Calculated properties

When ScAl$_2$CNO (R$\bar{3}$m) (uniaxial strain ε = -1.5% along [11$\bar{2}$0]) is calculated with r²SCAN, the average volume per atom is 11 Å³/atom.
When Ti8C2N (C2/m) is calculated with r²SCAN, the resistivity–mean free path product along the worst axis is 21.6 ×10⁻¹⁶ Ω m².
When SmOCl (P4/nmm) is calculated with r²SCAN, the static ε$_r$ is 14.
When Tl2B12H12 (Fm-3) is calculated with r2SCAN+rVV10, the mean free path above which phonons carry half of the heat at 300 K (Boltzmann transport, r²SCAN) is 23.8 nm and the fractional four-phonon contribution to the inverse lifetime of heat-carrying phonons at 300 K from Boltzmann transport theory at the r2SCAN level is 7.0 %.
We ran r²SCAN on Ca$_2$Ir$_2$Si$_2$C (C2/m) and found that its EFG V$_{zz}$ (Ca) is 0.43 ×10²¹ V/m², its η$_Q$(Ca) is 0.50, its magnitude of the Ca quadrupole coupling constant is 0.421 MHz, its highest zero-field quadrupole resonance frequency of the Ca nuclei is 0.088 MHz and its EFG V$_{zz}$ (Si) is 2.93 ×10²¹ V/m².
We ran r²SCAN on ScTaO4 (I41md) and found that its static ε$_r$ is 39.
We ran HSE06 on K$_4$Au$_2$PBi (Amm2) (uniaxial strain ε = -1% along [100]) and found that its lattice parameter along the a axis is 6.596 Å, its b is 10.34 Å, its c-axis lattice parameter is 7.666 Å, its mass density is 5.020 g/cm³, its average nearest-neighbor distance ⟨d$_{NN}$⟩ is 2.954 Å and its shortest K–neighbor distance in the first coordination shell is 3.423 Å.
We ran r2SCAN shifted to the HSE06 gap on RbSi$_2$BO$_6$ (P2$_1$2$_1$2$_1$) and found that its photon energy at which the direct absorption coefficient reaches 1 μm⁻¹ is 8.44 eV, its calculated onset–gap separation (E$_{onset}$ − E$_{gap}$) is 1.21 eV, its photon energy at which the direct absorption coefficient reaches 10 μm⁻¹ is 9.27 eV, its absorption coefficient at 589 nm from direct transitions is 0.00 per μm and its ideal solar cell efficiency for a 0.5 μm thick absorber with direct absorption only is 0.0 %.